Calculated properties

| Compound | Symmetry | Case | Functional | Remark | Result | measured |
|---|---|---|---|---|---|---|
| BiNbO4 | P-1 | - | r2SCAN | - | entropy of lattice vibrations at 50 K 14.4 J/(mol K); entropy of lattice vibrations at 100 K 42.0 J/(mol K); entropy of lattice vibrations at 200 K 94.8 J/(mol K); entropy of lattice vibrations at 298 K 138.6 J/(mol K); entropy of lattice vibrations at 600 K 229.8 J/(mol K); entropy of lattice vibrations at 1000 K 303.0 J/(mol K) | BiNbO4 (phase not stated): standard entropy = 147.9 J/(mol K) (298.15 K, low-temperature heat capacity) |
| Sc5NiRh4 | P4/mmm, no. 123 | - | r2SCAN | - | energy above the convex hull 7 meV atom⁻¹; E_coh 5.60 eV/atom; electronic density of states at the Fermi level N(EF) 0.44 per eV per atom; γ_bare 10.3 mJ/(mol K²); density 7.06 g cm⁻³ | - |
| amorphous Sb26Se52S22 (at.%) | - | - | r²SCAN+rVV10 | a learned potential made the glass | phonon contribution to the entropy at 300 K 5.09 k_B per atom; E_ZPE 26.3 meV atom⁻¹ | - |
| cubic spinel ZnIn2O4 | - | element: Zn | r²SCAN, harmonic, at constant volume | - | isochoric heat capacity at 298 K from r2SCAN harmonic lattice dynamics 140.0 J/(mol K) | - |
| TlMnMoO6 | P312, no. 149 | - | r²SCAN+U | - | energy above the convex hull 93 meV atom⁻¹; electronic density of states at the Fermi level N(EF) 0.20 per eV per atom; γ_bare 4.23 mJ/(mol K²); density 6.74 g cm⁻³; formation energy with SOC -1.594 eV/atom | - |
| Ni5Pd4Cu2 | P-1 | - | r2SCAN | - | energy above the convex hull 80 meV atom⁻¹; E_coh 4.28 eV/atom; electronic density of states at the Fermi level N(EF) 0.86 per eV per atom; γ_bare 22.3 mJ/(mol K²); density 10.26 g cm⁻³ | - |
| amorphous La42Ta31Ge27 oxide | - | - | r²SCAN+rVV10 | a learned potential made the glass | phonon contribution to the entropy at 300 K 2.66 k_B per atom; E_ZPE 65.9 meV atom⁻¹ | - |
| Cr2Ir3Pt3 | Fmmm, no. 69 | constrained to the Cr2Co3Ir3 lattice | PBEsol+DMFT | - | γel 51.152 mJ/(mol K²) | - |
| Al2TeS2 | I41md, no. 109 | - | r²SCAN+rVV10 | - | constant-volume heat capacity at 50 K 29.5 J/(mol K); constant-volume heat capacity at 100 K 57.0 J/(mol K); constant-volume heat capacity at 200 K 92.5 J/(mol K); constant-volume heat capacity at 298 K 107.5 J/(mol K); constant-volume heat capacity at 600 K 120.0 J/(mol K); constant-volume heat capacity at 1000 K 123.0 J/(mol K) | - |
| K2NaCu2Br6 | C2/m, no. 12 | - | r²SCAN+U+rVV10 | - | energy above the convex hull 75 meV atom⁻¹; electronic density of states at the Fermi level N(EF) 0.26 per eV per atom; γ_bare 6.7 mJ/(mol K²); density 3.55 g cm⁻³ | - |
| PbBiMnO6 | P-31c, no. 163 | - | r2SCAN | - | energy above the convex hull 110 meV atom⁻¹; E_coh 4.09 eV/atom; electronic density of states at the Fermi level N(EF) 0.23 per eV per atom; γ_bare 4.95 mJ/(mol K²); density 8.02 g cm⁻³; formation energy with SOC -1.186 eV/atom | - |
| Ti4BN3 | Pm-3m | - | PBEsol | - | lowest zone-centre optic mode frequency (negative when imaginary) 273.0 cm⁻¹; linear CTE α_avg (300 K) 6.665 ppm/K; overall Grueneisen parameter (T = 300 K) 1.744; heat capacity at 300 K under constant pressure 145.20 J/(mol K); third-law entropy at 298.15 K 109.84 J/(mol K) | - |
| LaFe2Ga | P63/mmc, no. 194 | - | PBEsol+DMFT | - | γel 123.28 mJ/(mol K²) | - |
| Sr3Pa2PuAs6 | C2/m, no. 12 | - | r²SCAN+rVV10 | - | energy above the convex hull 11 meV atom⁻¹; E_coh 4.87 eV/atom; electronic density of states at the Fermi level N(EF) 0.59 per eV per atom; γ_bare 16.7 mJ/(mol K²); density 7.06 g cm⁻³; formation energy with SOC -1.412 eV/atom | - |
| rocksalt InP | - | - | r2SCAN | - | constant-volume heat capacity at 50 K 18.6 J/(mol K); constant-volume heat capacity at 100 K 35.0 J/(mol K); constant-volume heat capacity at 200 K 45.0 J/(mol K); constant-volume heat capacity at 298 K 47.6 J/(mol K); constant-volume heat capacity at 600 K 49.2 J/(mol K); constant-volume heat capacity at 1000 K 49.6 J/(mol K) | InP (zincblende, F-43m): heat capacity = 45.2 J/(mol K) (298 K) |
| Ni2Ga3 alloyed with Co at 4 of 8 Ni positions | - | - | r2SCAN | - | volume change on formation from the elements -14.5 %; heat of formation (ΔH_form) -0.307 eV/atom; ΔE vs. competing phases 0.0011 eV/atom | - |